1. Ta3NbO10 (Pm): MACE-MPA-0 (machine-learned potential) cell volume 244.5 Å³, number of formula units Z 1, volume per atom 17.46 Å³
2. PdTl2Cl6 (Fm-3m): LDA cell volume 831.5 Å³, number of formula units Z 4
3. potassium silver gold fluoride K3Ag2AuF6 (C2/m, No. 12): PBEsol cell volume (Z = 2) 508.1 Å³, volume per atom 21.17 Å³
4. sodium fluoride (NaF) (P42/m, No. 84): r2SCAN+rVV10 cell volume (60 atoms) 813.0 Å³
5. GaPS2Se2 (P2/m, No. 10): PBE+D3(BJ) cell volume (Z = 1) 115.3 Å³
6. PbSnZn2Cu4S8 (Pm, No. 6): r2SCAN cell volume 323.8 Å³, number of formula units Z 1
7. intermetallic LaMgIn (P-62m, No. 189): r2SCAN cell volume (9 atoms) 258.4 Å³
8. scandium gold germanide ScAuGe (P-62m, No. 189): r2SCAN cell volume 164.1 Å³, number of formula units Z 3, volume per atom 18.23 Å³
9. intermetallic MoRu3Al2 (P4/mmm, No. 123): LDA cell volume 80.28 Å³, number of formula units Z 1
10. cascandite (CaScSi3O9H): r2SCAN cell volume (Z = 2) 345.9 Å³, volume per atom 11.53 Å³
11. nickel iridium fluoride NiIrF6 (R-3, No. 148): r2SCAN cell volume (hexagonal axes, 24 atoms) 288.7 Å³, volume per atom 12.03 Å³
12. Sr2SCl2 (R-3m, No. 166): rev-vdW-DF2 cell volume (hexagonal axes, 15 atoms) 445.3 Å³, volume per atom 29.68 Å³